Calculated properties

r2SCAN+rVV10 gives Rb₂GeS₃ (space group C2/m, monoclinic) a calculated minimum vertical gap between the valence and conduction bands of 2.72 eV.

PBEsol gives LaNaGeO₄ (space group P4/nmm, tetragonal) a bulk modulus of 127 GPa.

r2SCAN gives Zr₃HfP₄ (space group P3m1, trigonal) a shear modulus G of 86.5 GPa, an elastic modulus (E) of 216 GPa, a Poisson's coefficient ν of 0.25, a ρ_calc of 6.45 g/cc, a bulk modulus of 144 GPa and a universal anisotropic index of 0.58.

r2SCAN gives the (001) face of Al₁₅ZrHfPa₃Lu₂₀C₃₂ (space group Cm, monoclinic) a r2SCAN E_ads(CH₄, molecular) of -0.39 eV.

r2SCAN predicts that Pt₂MgNa₂O₆ (space group C2/m, monoclinic) has a number of electrons in occupied 5d states per Pt atom of 7.7, a barycentre of the filled part of the Pt 5d band referenced to the valence band edge Ev of -3.45 eV, a number of electrons in occupied 2p states per O atom of 5.0 and a barycentre of the filled part of the O 2p band referenced to the valence band edge Ev of -3.34 eV.

r2SCAN predicts that Al₈Fe₄Np (space group I4/mmm, tetragonal) has a nearest-neighbour Fe–Fe distance of 2.48 Å, a nearest-neighbour Fe–Al distance of 2.53 Å and a nearest-neighbour Np–Al distance of 3.02 Å.

r2SCAN predicts that Sr₂TiO₉P₂ (space group Cc, monoclinic) has a number of electrons in occupied 3d states per Ti atom of 1.9, a barycentre of the filled part of the Ti 3d band referenced to the valence band edge Ev of -3.12 eV, a number of electrons in occupied 3p states per P atom of 1.0, a barycentre of the filled part of the P 3p band referenced to the valence band edge Ev of -4.84 eV, a number of electrons in occupied 2p states per O atom of 5.0 and a barycentre of the filled part of the O 2p band referenced to the valence band edge Ev of -2.49 eV.

PBEsol+DMFT predicts that Ga₂CoRh₄Mg (space group P4/mmm, tetragonal) (strained +3.6% in shear between [001] and [110]) has a largest persistent d-electron local moment in the paramagnet of 1.963 Bohr magnetons and a largest instantaneous d-electron local moment of 2.083 Bohr magnetons.